Simulation summary

We ran r2SCAN on F₂OTe (P2₁, #4) and found that its C44 is 21.5 GPa, its C55 is 8.6 GPa, its C66 is 37.1 GPa, its C15 is 3.7 GPa, its C25 is -2.8 GPa and its C35 is 6.7 GPa.
When C₅Rh₃Sr₄ (C2/m, #12) is calculated with r2SCAN, the C46 is 2.6 GPa.